| crystal | symmetry | case | method | volume [Å3/atom] |
|---|---|---|---|---|
| MnMg6As2 | P-62m | +0.75% uniaxial strain along [0001] | PET-OMat-S (machine-learned potential) | 19.7 |